Simulation summary

At the PBEsol+DMFT level, the Pd-Ni-Al compound PdNi$_2$Al [P4/mmm] shows a γ$_{el}$ of 21.648 mJ/(mol K²).
At the PBEsol+DMFT level, antiperovskite Ti$_3$InN shows a γ$_{el}$ of 14.655 mJ/(mol K²).
At the PBEsol+DMFT level, the Zr-Mn-Ga compound Zr$_2$Mn$_3$Ga [R$\bar{3}$m] (at p = 5 GPa) shows a γ$_{el}$ of 23.892 mJ/(mol K²).
According to PBEsol+DMFT, BaSrCuO2Se [I4/mmm] (+1% biaxial strain in the (001) plane) has a γ$_{el}$ of 4.932 mJ/(mol K²).
At the PBEsol+DMFT level, GeTi$_2$C$_2$Sn [I$\bar{4}$m2] shows a γ$_{el}$ of 16.476 mJ/(mol K²).
According to PBEsol+DMFT, the Ru-Co compound RuCo$_3$ [P$\bar{6}$m2] has a γ$_{el}$ of 47.68 mJ/(mol K²).
According to PBEsol+DMFT, PrRh3B2 [P6/mmm] has a γ$_{el}$ of 8.028 mJ/(mol K²).
According to PBEsol+DMFT, the Co-Ag-Al compound Co$_2$AgAl [P3m1] ([1$\bar{1}$00] axis strained by +2%, remaining dimensions unchanged) has a γ$_{el}$ of 65.36 mJ/(mol K²).
At the PBEsol+DMFT level, Co3Si [Pmmn] shows a γ$_{el}$ of 34.600 mJ/(mol K²).
According to PBEsol+DMFT, the (010) surface of Ti6O [Cmmm] (4.1 Å film) has a γ$_{el}$ of 47.257 mJ/(mol K²).
According to PBEsol+DMFT, the V-Mn-Ga compound V$_3$Mn$_4$Ga [R$\bar{3}$m] has a γ$_{el}$ of 40.960 mJ/(mol K²).
At the PBEsol+DMFT level, tetragonal SrCuO$_2$ (at p = 2 GPa) shows a γ$_{el}$ of 2.860 mJ/(mol K²).